Computed values

r2SCAN meta-GGA gives monoclinic Ag3AuZn (C2/m) a main component Vzz of the EFG tensor at Zn of 2.02 ×10²¹ V/m², a (Vxx − Vyy)/Vzz at the Zn site of 0.57, an absolute value of the nuclear quadrupole coupling constant of zinc of 5.95 MHz and a frequency of the uppermost Zn NQR line of 1.69 MHz.
r2SCAN+rVV10 predicts that monoclinic Cs2KLaBr6 (P21/c) has a main component Vzz of the EFG tensor at Cs of -2.11 ×10²¹ V/m², a (Vxx − Vyy)/Vzz at the Cs site of 0.79, an absolute value of the nuclear quadrupole coupling constant of cesium of 0.175 MHz, a frequency of the uppermost Cs NQR line of 0.035 MHz, a main component Vzz of the EFG tensor at K of 0.47 ×10²¹ V/m² and a (Vxx − Vyy)/Vzz at the K site of 0.53.
r2SCAN meta-GGA gives monoclinic Er5(BO3)2F9 (C2/c) a main component Vzz of the EFG tensor at B of 2.92 ×10²¹ V/m², a (Vxx − Vyy)/Vzz at the B site of 0.05, an absolute value of the nuclear quadrupole coupling constant of boron of 2.86 MHz and a frequency of the uppermost B NQR line of 1.43 MHz.
r2SCAN+rVV10 gives tetragonal Hg2NbBr5 (I4mm) a main component Vzz of the EFG tensor at Nb of 18.2 ×10²¹ V/m², a (Vxx − Vyy)/Vzz at the Nb site of 0.00, an absolute value of the nuclear quadrupole coupling constant of niobium of 141 MHz and a frequency of the uppermost Nb NQR line of 23.4 MHz.
r2SCAN meta-GGA gives cubic GdAg6O8Cl (Fm-3m) a main component Vzz of the EFG tensor at Ag of 4.07 ×10²¹ V/m², a (Vxx − Vyy)/Vzz at the Ag site of 0.56, a main component Vzz of the EFG tensor at Gd of 0.00 ×10²¹ V/m², a main component Vzz of the EFG tensor at Cl of 0.00 ×10²¹ V/m², a main component Vzz of the EFG tensor at O of -12.3 ×10²¹ V/m² and a (Vxx − Vyy)/Vzz at the O site of 0.00.
r2SCAN meta-GGA predicts that tetragonal Ta4Rh5Ir4 (I4/m) has a main component Vzz of the EFG tensor at Ta of -7.52 ×10²¹ V/m², a (Vxx − Vyy)/Vzz at the Ta site of 0.34, an absolute value of the nuclear quadrupole coupling constant of tantalum of 576 MHz and a frequency of the uppermost Ta NQR line of 122 MHz.
r2SCAN+U gives triclinic K4CuSi2O7 (P-1) a main component Vzz of the EFG tensor at Cu of -4.94 ×10²¹ V/m², a (Vxx − Vyy)/Vzz at the Cu site of 0.43, an absolute value of the nuclear quadrupole coupling constant of copper of 26.3 MHz, a frequency of the uppermost Cu NQR line of 13.5 MHz, a main component Vzz of the EFG tensor at Si of -3.77 ×10²¹ V/m² and a (Vxx − Vyy)/Vzz at the Si site of 0.56.
r2SCAN meta-GGA predicts that monoclinic VW (P21/m) has a main component Vzz of the EFG tensor at V of 0.87 ×10²¹ V/m², a (Vxx − Vyy)/Vzz at the V site of 0.80, an absolute value of the nuclear quadrupole coupling constant of vanadium of 1.10 MHz, a frequency of the uppermost V NQR line of 0.219 MHz, a main component Vzz of the EFG tensor at W of -5.36 ×10²¹ V/m² and a (Vxx − Vyy)/Vzz at the W site of 0.97.
r2SCAN meta-GGA predicts that SrNiBN (P4/nmm) has a main component Vzz of the EFG tensor at N of -1.85 ×10²¹ V/m², a (Vxx − Vyy)/Vzz at the N site of 0.00, an absolute value of the nuclear quadrupole coupling constant of nitrogen of 0.913 MHz and a frequency of the uppermost N NQR line of 0.685 MHz.
r2SCAN meta-GGA predicts that hexagonal Sc3NiPd2Sn3 (P-62m) has a main component Vzz of the EFG tensor at Sc of -1.28 ×10²¹ V/m², a (Vxx − Vyy)/Vzz at the Sc site of 0.55, an absolute value of the nuclear quadrupole coupling constant of scandium of 6.83 MHz, a frequency of the uppermost Sc NQR line of 1.42 MHz, a main component Vzz of the EFG tensor at Ni of 3.25 ×10²¹ V/m² and a (Vxx − Vyy)/Vzz at the Ni site of 0.00.
r2SCAN meta-GGA predicts that tetragonal Sc2Mo (P4/nmm) has a main component Vzz of the EFG tensor at Mo of 6.82 ×10²¹ V/m², a (Vxx − Vyy)/Vzz at the Mo site of 0.00, an absolute value of the nuclear quadrupole coupling constant of molybdenum of 3.63 MHz and a frequency of the uppermost Mo NQR line of 1.09 MHz.
r2SCAN meta-GGA predicts that trigonal Y3Ga5SnO14 (P321) has a main component Vzz of the EFG tensor at Y of 6.64 ×10²¹ V/m², a (Vxx − Vyy)/Vzz at the Y site of 0.94, a main component Vzz of the EFG tensor at Sn of -5.13 ×10²¹ V/m² and a (Vxx − Vyy)/Vzz at the Sn site of 0.00.
r2SCAN meta-GGA predicts that NiPt5Sb (P4/mmm) has a main component Vzz of the EFG tensor at Sb of -7.10 ×10²¹ V/m² and a (Vxx − Vyy)/Vzz at the Sb site of 0.05.
r2SCAN meta-GGA predicts that hexagonal GdCd3 (P63/mmc) has a main component Vzz of the EFG tensor at Gd of 5.81 ×10²¹ V/m², a (Vxx − Vyy)/Vzz at the Gd site of 0.00, an absolute value of the nuclear quadrupole coupling constant of gadolinium of 179 MHz, a frequency of the uppermost Gd NQR line of 89.3 MHz, a main component Vzz of the EFG tensor at Cd of 5.83 ×10²¹ V/m² and a (Vxx − Vyy)/Vzz at the Cd site of 0.93.
r2SCAN meta-GGA gives CsUO3F (P21/m) a main component Vzz of the EFG tensor at Cs of -10.5 ×10²¹ V/m², a (Vxx − Vyy)/Vzz at the Cs site of 0.60, an absolute value of the nuclear quadrupole coupling constant of cesium of 0.868 MHz, a frequency of the uppermost Cs NQR line of 0.179 MHz, a main component Vzz of the EFG tensor at U of -61.7 ×10²¹ V/m² and a (Vxx − Vyy)/Vzz at the U site of 0.72.
r2SCAN meta-GGA gives Y7Pt5In6Ge3 (P-6) a main component Vzz of the EFG tensor at Ge of 9.10 ×10²¹ V/m², an absolute value of the nuclear quadrupole coupling constant of germanium of 43.1 MHz and a frequency of the uppermost Ge NQR line of 7.15 MHz.